Computed values

CaMoO<sub>6</sub>Pb<sub>2</sub> (space group C2/m, monoclinic) by DFT-PBEsol → volume of the conventional unit cell (Z = 2) 278.4 Å³
MnScSi (space group P4/nmm, tetragonal) by DFT-HSE06 (remark: doubtful) → volume of the conventional unit cell 106.3 Å³, number of formula units Z 2
CoCuRhW (space group F-43m, cubic) by MACE-MPA-0 (machine-learned potential) → volume of the conventional unit cell 212.6 Å³, number of atoms in the cell 16
BiO<sub>4</sub>Pd<sub>2</sub> (space group P-1, triclinic) by DFT-r2SCAN → volume of the conventional unit cell (Z = 2) 180.7 Å³, volume per atom 12.91 Å³
BeCuGaS<sub>4</sub>Zn (space group I-4, tetragonal) by PET-MAD-S 1.6+D3(BJ) (machine-learned potential) → volume of the conventional unit cell (Z = 2) 278.0 Å³
O<sub>56</sub>TaV<sub>15</sub>Zr<sub>8</sub> (space group R3, rhombohedral) by DFT-r2SCAN → volume of the conventional unit cell (hexagonal axes, Z = 3) 4267 Å³
K4TlPu3O12 (space group Fmmm) by DFT-r2SCAN → volume of the conventional unit cell 1323 Å³, number of formula units Z 4
Ta2Ti2CN (space group Imm2) by DFT-PBEsol → volume of the conventional unit cell 157.9 Å³, number of atoms in the cell 12, volume per atom 13.16 Å³
PbGe2 (space group P-3m1) by DFT (LDA) → volume of the conventional unit cell (6 atoms) 160.3 Å³, volume per atom 26.71 Å³
Al<sub>3</sub>Co<sub>2</sub>Cu (space group I4/mmm, tetragonal) by DFT-HSE06 → volume of the conventional unit cell (Z = 4) 281.3 Å³
AlCTiW (space group P-6m2, hexagonal) by DFT-PBEsol → volume of the conventional unit cell 105.7 Å³, number of atoms in the cell 8
tantalum pentoxide (Ta<sub>2</sub>O<sub>5</sub>) (space group Pbam, orthorhombic) by DFT-HSE06 → volume of the conventional unit cell 248.4 Å³, number of atoms in the cell 14
Fe<sub>2</sub>IrRuSn<sub>4</sub>Sr<sub>2</sub> (space group C222, orthorhombic) by DFT-PBEsol → volume of the conventional unit cell (Z = 2) 433.3 Å³
La2Bi4Te7F4 (space group R-3m) by r2SCAN+rVV10 → volume of the conventional unit cell (hexagonal axes, 51 atoms) 1420 Å³
PbSnSe2 (space group R-3m) by PET-OMat-S (machine-learned potential) → volume of the conventional unit cell (hexagonal axes, 12 atoms) 346.8 Å³
AgGaHg<sub>2</sub>S<sub>2</sub>Se<sub>2</sub> (space group Cm, monoclinic) by SevenNet-0 (machine-learned potential) → volume of the conventional unit cell 432.6 Å³, number of atoms in the cell 16
O<sub>6</sub>SnTa<sub>2</sub> (space group C2/m, monoclinic) by SevenNet-l3i5 (machine-learned potential) → volume of the conventional unit cell 266.9 Å³, number of formula units Z 2
Cl<sub>6</sub>InTl<sub>3</sub> (space group P2<sub>1</sub>/c, monoclinic) by r2SCAN+rVV10 → volume of the conventional unit cell (20 atoms) 586.6 Å³, volume per atom 29.33 Å³
SiTeY<sub>2</sub> (space group R-3m, rhombohedral) by DFT-r2SCAN → volume of the conventional unit cell (hexagonal axes, 12 atoms) 331.1 Å³, volume per atom 27.59 Å³
BaNa<sub>2</sub>Pt (space group Cmcm, orthorhombic) by DFT-r2SCAN → volume of the conventional unit cell 551.5 Å³, number of formula units Z 4
KNbO<sub>5</sub>Th (space group P4/nmm, tetragonal) by DFT-r2SCAN → volume of the conventional unit cell (16 atoms) 281.4 Å³
lead molybdate (PbMoO<sub>4</sub>) (space group I4<sub>1</sub>/amd, tetragonal) by DFT-r2SCAN → volume of the conventional unit cell (24 atoms) 411.4 Å³, volume per atom 17.14 Å³
ordered Sn<sub>0.5</sub>Si<sub>0.5</sub>O<sub>2</sub> (space group Cc, monoclinic) by SevenNet-l3i5 (machine-learned potential) → volume of the conventional unit cell 526.5 Å³, number of atoms in the cell 24, volume per atom 21.94 Å³
Co<sub>2</sub>GaTi (space group Fm-3m, cubic) by LAK → volume of the conventional unit cell 209.0 Å³, number of atoms in the cell 16, volume per atom 13.06 Å³
AlGaInP<sub>3</sub> (space group C222<sub>1</sub>, orthorhombic) by DFT-PBEsol → volume of the conventional unit cell (24 atoms) 525.1 Å³
Na2TlAsO4 (space group I-42m) by DFT-HSE06 → volume of the conventional unit cell 254.5 Å³, number of atoms in the cell 16, volume per atom 15.90 Å³
HfZrNi4Al2 (space group P-6m2) by HSE12s+SOC → volume of the conventional unit cell (8 atoms) 113.9 Å³
BiOS (space group P2, monoclinic) by r2SCAN+rVV10 → volume of the conventional unit cell 1412 Å³, number of formula units Z 24, volume per atom 19.61 Å³
Al<sub>2</sub>STe (space group Fmmm, orthorhombic) by DFT-PBEsol → volume of the conventional unit cell 755.4 Å³, number of formula units Z 8
CdTe (space group P6422) by DFT-PBE → volume of the conventional unit cell (Z = 3) 193.6 Å³
B<sub>3</sub>V<sub>2</sub> (space group Cmcm, orthorhombic) by DFT-r2SCAN → volume of the conventional unit cell 165.0 Å³, number of formula units Z 4
BaSr (space group P6<sub>3</sub>/mmc, hexagonal) by r2SCAN+SOC → volume of the conventional unit cell 243.7 Å³, number of formula units Z 2, volume per atom 60.92 Å³